First-principles data

Formula	Space group	System	Theory	Remark	Result
As₂F₁₂Zn	P1̄	nanosheet, 2-layer slab	HSE06+D3	-	average nearest-neighbor distance ⟨dNN⟩ 1.761 Å; vertical height h between the lowest and highest atoms 15.22 Å; mean interlayer spacing ⟨d⟩ 8.344 Å
AlTa₇	Cmmm	lattice fixed to that of V₇Al	PBEsol	-	average nearest-neighbor distance ⟨dNN⟩ 2.550 Å; average Ta-site bond length (first coordination sphere) 2.687 Å
Cr₅Ti	C2/m	lattice fixed to that of TiV₅	r2SCAN	-	average nearest-neighbor distance ⟨dNN⟩ 2.558 Å; average Cr-site bond length (first coordination sphere) 2.709 Å
GeNiZr(001)	Pnma	7.3 Å thick	r2SCAN	-	average nearest-neighbor distance ⟨dNN⟩ 2.490 Å; slab thickness d between the centres of the outermost atoms 6.053 Å; minimum nearest-neighbour distance 2.328 Å
GaSb	F-43m	on the lattice of InSb	r2SCAN	-	average nearest-neighbor distance ⟨dNN⟩ 2.840 Å; mean bond length between the Ga site and its 4 nearest neighbours 2.840 Å
CoTi₂	I4/mcm	lattice fixed to that of Zr₂Co	r2SCAN	-	average nearest-neighbor distance ⟨dNN⟩ 2.687 Å; mean bond length between the Ti site and its 15 nearest neighbours 3.174 Å
hexagonal delafossite CuO₂Sc	-	+1.2% shear, axes [11̄00] and [112̄0]	HSE06	-	average nearest-neighbor distance ⟨dNN⟩ 1.906 Å; shortest bond length from Cu to its first coordination sphere 1.837 Å; distance from Cu to its farthest first-shell neighbor 1.837 Å
Fe₄Hf₅Pd(110)	P4/mmm	8.7 Å thick	PBEsol	-	average nearest-neighbor distance ⟨dNN⟩ 2.605 Å; slab thickness d between the centres of the outermost atoms 6.628 Å; minimum nearest-neighbour distance 2.464 Å
La2NiO4	I4/mmm	+4.5% uniaxial strain along [001], other dimensions held	r2SCAN	not the ground state	average nearest-neighbor distance ⟨dNN⟩ 2.189 Å; shortest bond length from Ni to its first coordination sphere 1.942 Å; distance from Ni to its farthest first-shell neighbor 1.942 Å
O₄TaW(100)	Pmn2₁	6.9 Å thick	r2SCAN	-	average nearest-neighbor distance ⟨dNN⟩ 1.927 Å; slab thickness d between the centres of the outermost atoms 5.648 Å; minimum nearest-neighbour distance 1.845 Å
NiSe₄V₂	-	(010) surface slab, ≈8 Å thick, Se → Te substitution at the outermost Se sites	PBEsol	-	average nearest-neighbor distance ⟨dNN⟩ 2.391 Å; vertical height h between the lowest and highest atoms 7.736 Å; nearest-neighbour distance from a substitution site to the rest of the slab 2.502 Å